r2SCAN meta-GGA run on KAsO2 (Pbcm) finished: ΔE_f = -1.67 eV/atom
DFT (PBEsol) run on NiCa2 (I4/mcm) finished: ΔE_f = -0.02 eV/atom